Calculated properties

## TlPSe2S (Immm, #71)
r2SCAN+rVV10 results
cell volume: 525.4 Å³
number of formula units Z: 4